Within LDA, copper indium disulfide (CuInS₂) in P3m1 is found to have a unit cell volume of 81.78 Å³, a number of formula units Z of 1 and a volume per atom of 20.44 Å³.
Within PBEsol, In2STe2 in Imm2 is found to have a unit cell volume of 318.3 Å³ and a number of atoms in the cell of 10.
AgSnBi in Fddd was studied in PBEsol, where its unit cell volume (48 atoms) equals 1173 Å³.
Within PBE, ScInGa2S6 in P-3m1 is found to have a unit cell volume (10 atoms) of 214.6 Å³.
Within MS2, RhSn in Pm-3m is found to have a unit cell volume (Z = 1) of 33.39 Å³ and a volume per atom of 16.69 Å³.
Within revPBE+D3, cobalt(II) antimonate (CoSb₂O₆) in P4₂/mnm (remark: D3 may have made this false) is found to have a unit cell volume (Z = 2) of 208.8 Å³.
Within r2SCAN, MgTi₄N₅ in I4/m is found to have a unit cell volume (20 atoms) of 189.6 Å³.
Bi₁₇Sc₆SbO₃₆ in P1 was studied in r²SCANh, where its unit cell volume (Z = 1) equals 964.8 Å³.
HfTiN2 in Pmmn was studied in PET-OMat-S (machine-learned potential), where its unit cell volume equals 86.07 Å³ and its number of formula units Z equals 2.
Within r2SCAN, Ag5Au5Al2 in C2/m is found to have a unit cell volume (24 atoms) of 410.4 Å³.
Within PBEsol, Mg₂MoP₂F in P6̄m2 is found to have a unit cell volume of 100.9 Å³ and a number of formula units Z of 1.
lanthanum orthotantalate (LaTaO₄) in Pmn2₁ was studied in PBEsol, where its unit cell volume equals 288.2 Å³ and its number of atoms in the cell equals 12.
Within PBEsol, SnPb₃HgSe₅ in Cm (remark: doubtful: the cells may differ in a second way, such as a distortion that only some of them made, so their differences needn't come from the stated change) is found to have a unit cell volume of 540.7 Å³ and a number of atoms in the cell of 20.
Within PET-OMAD-S (machine-learned potential), MgCuSn in F4̄3m is found to have a unit cell volume of 232.6 Å³ and a number of atoms in the cell of 12.
Within SevenNet-l3i5 (machine-learned potential), Au₃BiO₆ in Cmmm is found to have a unit cell volume (Z = 2) of 289.8 Å³.
Within r²SCAN+rVV10, In₂AsP in I4̄2d is found to have a unit cell volume (16 atoms) of 428.2 Å³.
TiRhP in F-43m was studied in vdW-DF3-opt2, where its unit cell volume equals 187.9 Å³, its number of atoms in the cell equals 12 and its volume per atom equals 15.66 Å³.
Si₃Ge₃N₈ in R3̄m was studied in PBEsol, where its unit cell volume (hexagonal axes) equals 381.3 Å³ and its number of formula units Z equals 3.
Within LDA, Ba2CdH6 in Fm-3m is found to have a unit cell volume of 499.0 Å³, a number of atoms in the cell of 36 and a volume per atom of 13.86 Å³.
Within HSE06, Ag2ScAlSTe3 in P1 is found to have a unit cell volume (Z = 1) of 237.8 Å³.
Within PET-OMAD-S (machine-learned potential), cadmium(II) fluoride (CdF₂) in P4₂/mnm is found to have a unit cell volume (Z = 2) of 91.93 Å³ and a volume per atom of 15.32 Å³.
Within SevenNet-0 (machine-learned potential), Pb₆SnO₈ in Fm3̄m is found to have a unit cell volume of 1118 Å³ and a number of formula units Z of 4.
NbWS₂Se₂ in P3m1 was studied in PBE+D3(BJ), where its unit cell volume equals 115.1 Å³, its number of atoms in the cell equals 6 and its volume per atom equals 19.18 Å³.
CoRu in R3̄m was studied in MACE-MPA-0 (machine-learned potential), where its unit cell volume (hexagonal axes) equals 75.52 Å³, its number of atoms in the cell equals 6 and its volume per atom equals 12.59 Å³.